{"compound": "La3HfSb5", "space_group": "P6_3/mcm", "method": "r2SCAN", "conventional cell volume [Å³]": 517.9, "number of formula units Z": 2}
{"compound": "Sc2Pt3Si2", "space_group": "Pbam", "method": "PBEsol", "unit cell volume (Z = 2) [Å³]": 220.6}
{"compound": "TiNbRh4Al2", "space_group": "Pmm2", "method": "PBEsol", "unit cell volume (8 atoms) [Å³]": 115.6}
{"compound": "BaNi2Si2", "space_group": "C2/m", "method": "r2SCAN", "unit cell volume (Z = 2) [Å³]": 197.3}
{"compound": "Sr2HfRuO6", "space_group": "C2/m", "method": "vdW-DF2", "unit cell volume [Å³]": 278.9, "number of formula units Z": 2, "volume per atom [Å³]": 13.95}
{"compound": "ZrO2", "space_group": "Pca21", "method": "PBEsol", "cell volume V [Å³]": 134.8, "number of atoms in the cell": 12}
{"compound": "alpha-oxygen", "space_group": "C2/m", "method": "r2SCAN+D3(BJ)", "volume of the conventional unit cell (4 atoms) [Å³]": 71.19}
{"compound": "KLiMoO4", "space_group": "P213", "method": "r2SCAN", "unit cell volume [Å³]": 487.5, "number of atoms in the cell": 28}
{"compound": "Hf2ZrTa3Mn6", "space_group": "Cmmm", "method": "PBEsol", "remark": "doubtful: it relaxed to a cell whose proportions differ from the given one's by over 8%", "conventional cell volume (24 atoms) [Å³]": 348.7}
{"compound": "scandium oxysulphide (Sc2O2S)", "space_group": "P-3m1", "method": "WC", "unit cell volume [Å³]": 66.51, "number of formula units Z": 1, "volume per atom [Å³]": 13.30}
{"compound": "Ag2GeSbS4", "space_group": "Pmn2_1", "method": "PET-OMAD-S (machine-learned potential)", "cell volume V (Z = 2) [Å³]": 353.7}
{"compound": "RhTaO4", "space_group": "I4_1md", "method": "r2SCAN", "unit-cell volume (24 atoms) [Å³]": 269.3, "volume per atom [Å³]": 11.22}
{"compound": "Ti2Au3", "space_group": "C2/m", "method": "HSE06", "remark": "doubtful", "cell volume V (10 atoms) [Å³]": 170.1}
{"compound": "LaIn2Ga2", "space_group": "I4/mmm", "method": "r2SCAN", "volume of the conventional unit cell (Z = 2) [Å³]": 237.1}
{"compound": "KBa6TiRu4O18", "space_group": "P-3m1", "method": "r2SCAN+rVV10", "volume of the unit cell (30 atoms) [Å³]": 436.2, "volume per atom [Å³]": 14.54}
{"compound": "α-cadmium(II) sulfate", "method": "PET-MAD (a learned potential that was trained on r2SCAN), at its own relaxed structure and not DFT's", "conventional cell volume [Å³]": 147.1, "number of atoms in the cell": 12}
{"compound": "La2Pd4AuP3", "space_group": "P-4m2", "method": "r2SCAN", "unit-cell volume [Å³]": 186.9, "number of atoms in the cell": 10, "volume per atom [Å³]": 18.69}
{"compound": "Li2Be5H12", "space_group": "P-4", "method": "r2SCAN", "unit cell volume [Å³]": 160.5, "number of formula units Z": 1}
{"compound": "ScTaB4", "space_group": "P6/mmm", "method": "r2SCAN", "volume of the conventional unit cell [Å³]": 56.64, "number of atoms in the cell": 6, "volume per atom [Å³]": 9.440}
{"compound": "dinickel silicide (Ni2Si)", "space_group": "Pnma", "method": "HSE06", "unit cell volume (Z = 4) [Å³]": 128.1}
{"compound": "TiCuAl2", "space_group": "P4/mmm", "method": "PBEsol", "cell volume [Å³]": 57.19, "number of formula units Z": 1}
{"compound": "CdCoS2", "space_group": "R3m", "method": "r2SCAN", "unit cell volume (hexagonal axes) [Å³]": 259.7, "number of formula units Z": 3}
{"compound": "wurtzite HgS", "space_group": "P63mc", "method": "TM", "unit cell volume (Z = 2) [Å³]": 103.9}
{"compound": "CaMgIn", "space_group": "P-62m", "method": "r2SCAN", "unit cell volume (Z = 3) [Å³]": 246.7}
{"compound": "Pt6CuNi3Al6", "space_group": "I4mm", "method": "PET-OMat-S (machine-learned potential)", "cell volume [Å³]": 452.6, "number of formula units Z": 2}
{"compound": "In5PAs4", "space_group": "I-4", "method": "MACE-MPA-0 (machine-learned potential)", "cell volume [Å³]": 579.6, "number of atoms in the cell": 20}
{"compound": "ZrTiN2", "space_group": "P-6m2", "method": "PBEsol", "volume of the conventional unit cell [Å³]": 42.21, "number of formula units Z": 1, "volume per atom [Å³]": 10.55}
{"compound": "CaBe2N2", "space_group": "Pnma", "method": "PBE", "volume of the unit cell (Z = 4) [Å³]": 185.2}
{"compound": "indium(II) telluride (InTe)", "space_group": "Immm", "method": "r2SCAN", "volume of the conventional unit cell [Å³]": 240.8, "number of formula units Z": 4, "volume per atom [Å³]": 30.09}
{"compound": "TiMnFeGa", "space_group": "P-43m", "method": "PBEsol", "volume of the unit cell [Å³]": 195.5, "number of formula units Z": 4}
{"compound": "Sc5Ni4Ga", "space_group": "P4/mmm", "method": "vdW-DF2", "unit cell volume [Å³]": 173.3, "number of formula units Z": 1}
{"compound": "CsF2", "space_group": "I4/mmm", "method": "HSE06", "cell volume V (6 atoms) [Å³]": 131.5, "volume per atom [Å³]": 21.91}